Computed values

Formula & Space group & Functional & Reflectance dip wavelength [nm] & Reflectance at the dip [%] \\
\hline
V2FeNi & P4/mmm & r²SCAN & 580 & 51 \\
Cu4MgSr & F-43m & r²SCAN & 390 & 39 \\